Calculated properties

* MoTeS (space group R3m): r²SCAN+rVV10 atomic volume 21.3 A^3/atom
* Cm(SO₄)F (space group Pnma): DFT-r2SCAN atomic volume 14.4 A^3/atom